Calculations on Al₃Sn(BO₃)₄ (#155) with r²SCAN yield a mean Bader basin volume V_Bader of Al of 3.2 Å³, a mean Bader basin volume V_Bader of Sn of 13.9 Å³, a mean Bader basin volume V_Bader of B of 1.4 Å³ and a mean Bader basin volume V_Bader of O of 12.5 Å³.
Calculations on Y₃Ga₂Al₃ (#63) with r²SCAN yield a mean Bader basin volume V_Bader of Y of 17.5 Å³, a mean Bader basin volume V_Bader of Ga of 28.7 Å³ and a mean Bader basin volume V_Bader of Al of 20.8 Å³.
Calculations on SrPd₂Si₂ (#70) with r²SCAN yield a mean Bader basin volume V_Bader of Sr of 18.6 Å³, a mean Bader basin volume V_Bader of Pd of 21.5 Å³ and a mean Bader basin volume V_Bader of Si of 18.7 Å³.
Calculations on ordered Hf₀.₅Zr₂.₅Ru₂ (#123) with r²SCAN yield a mean Bader basin volume V_Bader of Hf of 23.7 Å³, a mean Bader basin volume V_Bader of Zr of 14.4 Å³ and a mean Bader basin volume V_Bader of Ru of 22.0 Å³.
With r2SCAN+U+rVV10, we obtain for CrF₃·9H₂O (#146) a mean Bader basin volume V_Bader of Cr of 7.6 Å³, a mean Bader basin volume V_Bader of O of 18.2 Å³, a mean Bader basin volume V_Bader of H of 1.5 Å³ and a mean Bader basin volume V_Bader of F of 17.3 Å³.
With r²SCAN, we obtain for TiMnRuGe (#119) a mean Bader basin volume V_Bader of Ti of 9.7 Å³, a mean Bader basin volume V_Bader of Mn of 12.0 Å³, a mean Bader basin volume V_Bader of Ru of 18.5 Å³ and a mean Bader basin volume V_Bader of Ge of 15.9 Å³.
With r²SCAN, we obtain for Cd₂OSe (#122) a mean Bader basin volume V_Bader of Cd of 19.5 Å³, a mean Bader basin volume V_Bader of O of 15.1 Å³ and a mean Bader basin volume V_Bader of Se of 32.2 Å³.
Calculations on Ba₃Lu₂O₆ (#139) with r²SCAN yield a mean Bader basin volume V_Bader of Ba of 24.6 Å³, a mean Bader basin volume V_Bader of Lu of 13.2 Å³ and a mean Bader basin volume V_Bader of O of 16.3 Å³.
With r²SCAN, we obtain for Sc2NTe (R-3m) a mean Bader basin volume V_Bader of Sc of 10.7 Å³, a mean Bader basin volume V_Bader of N of 16.9 Å³ and a mean Bader basin volume V_Bader of Te of 31.1 Å³.
With r²SCAN, we obtain for Ti₃Cu (#123) a mean Bader basin volume V_Bader of Ti of 14.9 Å³ and a mean Bader basin volume V_Bader of Cu of 18.0 Å³.
With r2SCAN+U, we obtain for CuGaAlO4 (P4122) a mean Bader basin volume V_Bader of Cu of 8.5 Å³, a mean Bader basin volume V_Bader of Ga of 8.7 Å³, a mean Bader basin volume V_Bader of Al of 3.2 Å³ and a mean Bader basin volume V_Bader of O of 12.0 Å³.
With r²SCAN, we obtain for Sc₂Cu₃Ga₅ (#36) a mean Bader basin volume V_Bader of Sc of 11.5 Å³, a mean Bader basin volume V_Bader of Cu of 15.8 Å³ and a mean Bader basin volume V_Bader of Ga of 17.1 Å³.
Calculations on HfCuGa (#194) with r²SCAN yield a mean Bader basin volume V_Bader of Hf of 14.7 Å³, a mean Bader basin volume V_Bader of Cu of 15.7 Å³ and a mean Bader basin volume V_Bader of Ga of 17.6 Å³.
Calculations on H₆Si₂O (#19) with r2SCAN+rVV10 yield a mean Bader basin volume V_Bader of H of 12.9 Å³, a mean Bader basin volume V_Bader of Si of 5.2 Å³ and a mean Bader basin volume V_Bader of O of 17.9 Å³.
Calculations on LaScSb (#139) with r2SCAN+rVV10 yield a mean Bader basin volume V_Bader of La of 27.4 Å³, a mean Bader basin volume V_Bader of Sc of 17.9 Å³ and a mean Bader basin volume V_Bader of Sb of 40.7 Å³.
Calculations on Ba₂RhPt₃Bi₄ (#115) with r2SCAN+rVV10 yield a mean Bader basin volume V_Bader of Ba of 26.4 Å³, a mean Bader basin volume V_Bader of Rh of 23.0 Å³, a mean Bader basin volume V_Bader of Pt of 26.7 Å³ and a mean Bader basin volume V_Bader of Bi of 25.5 Å³.
With r²SCAN, we obtain for Sr₃ScHf₂O₉ (#164) a mean Bader basin volume V_Bader of Sr of 17.4 Å³, a mean Bader basin volume V_Bader of Sc of 7.9 Å³, a mean Bader basin volume V_Bader of Hf of 9.5 Å³ and a mean Bader basin volume V_Bader of O of 14.5 Å³.
With r²SCAN, we obtain for Pd₃AuIn (#63) a mean Bader basin volume V_Bader of Pd of 16.3 Å³, a mean Bader basin volume V_Bader of Au of 19.5 Å³ and a mean Bader basin volume V_Bader of In of 15.5 Å³.
With r2SCAN+rVV10, we obtain for Ag3InZrTe4 (P-43m) a mean Bader basin volume V_Bader of Ag of 26.7 Å³, a mean Bader basin volume V_Bader of In of 34.0 Å³, a mean Bader basin volume V_Bader of Zr of 16.9 Å³ and a mean Bader basin volume V_Bader of Te of 43.5 Å³.
Calculations on Gd3Mg3PtGe2 (P-62m) with r²SCAN yield a mean Bader basin volume V_Bader of Gd of 19.7 Å³, a mean Bader basin volume V_Bader of Mg of 7.1 Å³, a mean Bader basin volume V_Bader of Pt of 46.1 Å³ and a mean Bader basin volume V_Bader of Ge of 36.0 Å³.
Calculations on HfGe(BO3)2 (R-3) with r²SCAN yield a mean Bader basin volume V_Bader of Ge of 14.6 Å³, a mean Bader basin volume V_Bader of Hf of 9.9 Å³, a mean Bader basin volume V_Bader of B of 1.6 Å³ and a mean Bader basin volume V_Bader of O of 14.0 Å³.
Calculations on La(BF₄)₃ (#176) with r²SCAN yield a mean Bader basin volume V_Bader of La of 17.2 Å³, a mean Bader basin volume V_Bader of B of 1.0 Å³ and a mean Bader basin volume V_Bader of F of 14.9 Å³.
With r2SCAN+rVV10, we obtain for PbSe₃ (#62) a mean Bader basin volume V_Bader of Pb of 25.6 Å³ and a mean Bader basin volume V_Bader of Se of 29.4 Å³.
With r²SCAN, we obtain for Ni₃Zn₂Al (#164) a mean Bader basin volume V_Bader of Ni of 13.8 Å³, a mean Bader basin volume V_Bader of Zn of 11.2 Å³ and a mean Bader basin volume V_Bader of Al of 6.1 Å³.
Calculations on Y3MgRh2 (Ibam) with r²SCAN yield a mean Bader basin volume V_Bader of Y of 18.4 Å³, a mean Bader basin volume V_Bader of Mg of 12.7 Å³ and a mean Bader basin volume V_Bader of Rh of 41.3 Å³.
With r²SCAN, we obtain for NbNi₇Pt₄ (#2) a mean Bader basin volume V_Bader of Nb of 11.6 Å³, a mean Bader basin volume V_Bader of Ni of 10.7 Å³ and a mean Bader basin volume V_Bader of Pt of 16.8 Å³.
With r²SCAN, we obtain for LaPd2F8 (C2/m) a mean Bader basin volume V_Bader of La of 18.2 Å³, a mean Bader basin volume V_Bader of Pd of 13.7 Å³ and a mean Bader basin volume V_Bader of F of 14.7 Å³.
Calculations on C₅H₈BrCuF₂NO₂ (#11) with r2SCAN+rVV10 yield a mean Bader basin volume V_Bader of N of 12.3 Å³, a mean Bader basin volume V_Bader of H of 3.7 Å³, a mean Bader basin volume V_Bader of Cu of 10.7 Å³, a mean Bader basin volume V_Bader of C of 10.1 Å³, a mean Bader basin volume V_Bader of O of 17.4 Å³ and a mean Bader basin volume V_Bader of Br of 33.2 Å³.
Calculations on GaAl3N4 (Cm) with r²SCAN yield a mean Bader basin volume V_Bader of Ga of 8.9 Å³, a mean Bader basin volume V_Bader of Al of 3.8 Å³ and a mean Bader basin volume V_Bader of N of 16.2 Å³.
With r²SCAN, we obtain for YScIrCu (#216) a mean Bader basin volume V_Bader of Y of 14.1 Å³, a mean Bader basin volume V_Bader of Sc of 11.2 Å³, a mean Bader basin volume V_Bader of Ir of 29.7 Å³ and a mean Bader basin volume V_Bader of Cu of 19.1 Å³.
Calculations on CrRu₃ (#44) with r²SCAN yield a mean Bader basin volume V_Bader of Cr of 9.9 Å³ and a mean Bader basin volume V_Bader of Ru of 14.5 Å³.
With r2SCAN+rVV10, we obtain for Cs₂AgGeCl₅ (#36) a mean Bader basin volume V_Bader of Cs of 36.5 Å³, a mean Bader basin volume V_Bader of Ag of 24.1 Å³, a mean Bader basin volume V_Bader of Ge of 17.6 Å³ and a mean Bader basin volume V_Bader of Cl of 32.1 Å³.